{"formula": "AuSn2Sb2", "sg": "Pbam", "xc": "r²SCAN+rVV10", "average Bader charge of Au [e]": -0.69, "average Bader charge of Sn [e]": 0.40, "average Bader charge of Sb [e]": -0.05}
{"formula": "alpha-bismuth telluride", "xc": "r²SCAN+rVV10", "energy cost of the most favourable interchange of two atoms of different species [eV]": 1.37}
{"formula": "Cu4PtO5", "sg": "P2/m", "xc": "r2SCAN", "remark": "without LO-TO splitting", "highest-frequency Γ mode without LO–TO splitting [1/cm]": 652}
{"formula": "SrMg3Si3", "sg": "Cmcm", "xc": "r2SCAN", "maximum ρλ over the transport axes [×10⁻¹⁶ Ω m²]": 350}
{"formula": "Sc4Ti2C3S3", "sg": "C2/c", "xc": "r2SCAN", "Fermi-level density of states [per eV per atom]": 0.33}
{"formula": "ScNi2(110)/SrTiO3(110) interface", "xc": "r²SCAN+rVV10", "shortest nearest-neighbour distance across the interface [Å]": 1.94, "interface dipole barrier [eV]": 0.16}
{"formula": "Ag2CuGeS4", "sg": "Pmn2_1", "xc": "r2SCAN", "remark": "metallic, and in good metals electrons carry most of the heat", "bulk modulus divided by modulus of rigidity": 3.84, "v_l [km/s]": 4.34, "speed of sound (transverse waves) [km/s]": 1.91, "average speed of sound [km/s]": 2.15, "Θ_D [K]": 233, "glass limit of κ_lat [W m⁻¹ K⁻¹]": 0.60}
{"formula": "CsVOBrCl3", "sg": "P1", "case": "-2% biaxial strain in the (100) plane", "xc": "PBEsol", "lowest ω_opt(Γ) (< 0 if imaginary) [1/cm]": 43.39}
{"formula": "open-framework silicon (Si24)", "sg": "Cmcm", "measured": "Si (Fd-3m): surface energy 1.23 J/m² ({111} implied)", "xc": "r2SCAN", "elongation of the equilibrium crystal shape": 1.152, "particle flatness (Wulff model)": 1.06, "dominant facet family's share of the equilibrium crystal shape (ECS) area [%]": 23, "surface energy weighted by Wulff facet area fractions [J/m^2]": 1.29, "formation energy of a 5 nm nanoparticle [eV atom⁻¹]": 0.329, "sphericity of the equilibrium crystal shape": 0.96}
{"formula": "LiAuF6", "sg": "R-3", "case": "electrons", "xc": "HSE06+SOC", "remark": "The electrons are so heavy that they may hop rather than move in bands, which the calculation assumes", "thermopower at 600 K for a doping level of 1e+18 cm⁻³ [μV K⁻¹]": -887, "thermopower at 600 K for a doping level of 1e+19 cm⁻³ [μV K⁻¹]": -688, "thermopower at 600 K for a doping level of 1e+20 cm⁻³ [μV K⁻¹]": -490, "thermopower at 600 K for a doping level of 1e+21 cm⁻³ [μV K⁻¹]": -290}
{"formula": "CrV2S4", "sg": "C2/m", "xc": "r2SCAN", "elastic stiffness C46 [GPa]": 11.5}
{"formula": "LaGaO3/NaTaO3 interface, (001) orientation, at the in-plane lattice constant of SrTiO3", "xc": "a dielectric-dependent hybrid+SOC", "E_v(first layer) - E_v(second layer) [eV]": 0.217, "calculated band gap E_g of the first layer [eV]": 5.78, "calculated band gap E_g of the second layer [eV]": 4.45}
{"formula": "NiZnC4N4", "sg": "P42/mcm", "xc": "HSE06", "calculated E_g (direct) [eV]": 5.401}
{"formula": "Sr5Bi3", "sg": "P6_3/mcm", "case": "Ge_{Bi} defect, 1 of 12 replaced", "xc": "HSE06", "substitution energy [eV]": 1.18}
{"formula": "Sc4Np4O11", "sg": "Pm", "xc": "HSE06", "calculated energy gap [eV]": 1.21}
{"formula": "La2YAl3", "sg": "Cmmm", "xc": "r2SCAN", "occupation n_3p per Al atom": 2.0, "centre of gravity of the occupied Al 3p states with respect to the Fermi energy [eV]": -1.76}
{"formula": "LiBaAs", "sg": "P-6m2", "xc": "r2SCAN", "ρ [g/cc]": 4.46, "signed distance to the hull of all other phases (positive above) [meV/atom]": 44, "cohesive energy (E_coh) [eV atom⁻¹]": 3.30}
{"formula": "LaMg2Zn2Ga2", "sg": "R-3m", "xc": "r2SCAN", "mean atomic volume [A^3/atom]": 20.5}
{"formula": "Rb3TlAt4", "sg": "R-3m", "case": "(11-23) surface", "xc": "r²SCAN+rVV10", "surface energy σ [J/m^2]": 0.23}
{"formula": "SrNi2Ge", "sg": "Pmmn", "xc": "r2SCAN", "E_form [eV atom⁻¹]": -0.42}
{"formula": "KAgO", "sg": "P4/nmm", "xc": "LDA", "remark": "without LO-TO splitting", "highest-frequency Γ mode without LO–TO splitting [1/cm]": 344}
{"formula": "calcium thiosilicate", "sg": "P2_1", "xc": "r2SCAN", "effective mass of electrons [m₀]": 0.74}
{"formula": "C6H5O3PSn", "sg": "Cc", "xc": "r²SCAN+rVV10 and r²SCAN", "band center of the strongest IR absorption [1/cm]": 1045, "integrated molar absorption coefficient of the strongest IR band [km/mol]": 744, "total IR intensity [km/mol]": 4731, "maximum polar-mode LO frequency ω_LO [1/cm]": 3185}
{"formula": "ZrW2 contact to AlN(0001)", "xc": "r2SCAN", "interface energy [J/m^2]": 1.78}
{"formula": "BaPt2InSn", "sg": "P2_1/m", "xc": "r2SCAN", "elastic stiffness C11 [GPa]": 121, "elastic stiffness C12 [GPa]": 65.4, "elastic stiffness C13 [GPa]": 74.4, "elastic stiffness C22 [GPa]": 114, "elastic stiffness C23 [GPa]": 75.4, "elastic stiffness C33 [GPa]": 107}
{"formula": "Na2ZnGe2Se6", "sg": "I4/mcm", "xc": "r2SCAN", "E_form [eV atom⁻¹]": -0.74}
{"formula": "TiSi2(001) [Fddd]/LaOF(101) interface", "xc": "r²SCAN+rVV10", "shortest nearest-neighbour distance across the interface [Å]": 1.91, "interface dipole barrier [eV]": 0.78}
{"formula": "WIn2SbO8", "sg": "Cmmm", "xc": "HSE06", "mean atomic volume [A^3/atom]": 12.3}
{"formula": "Ca6Sn2O", "sg": "Fm-3m", "xc": "HSE06", "calculated energy gap [eV]": 0.65}
{"formula": "La2CoGeN", "sg": "P2_1/m", "xc": "r2SCAN", "average Bader charge of La [e]": 1.56, "average Bader charge of Co [e]": -0.22, "average Bader charge of Ge [e]": -1.24, "average Bader charge of N [e]": -1.66}
{"formula": "HgZn2S3", "sg": "Fdd2", "case": "Zn_{i} defect", "xc": "HSE06", "remark": "further charges may be stable", "trap level E_t − E_v (+2/+1) [eV]": 2.04, "trap depth E_c − E_t (+2/+1) [eV]": 0.07, "trap level E_t − E_v (+1/0) [eV]": 2.09, "trap depth E_c − E_t (+1/0) [eV]": 0.02}
{"formula": "Ni2SeS3", "sg": "P-3m1", "xc": "r²SCAN+rVV10", "mean atomic volume [A^3/atom]": 16.2}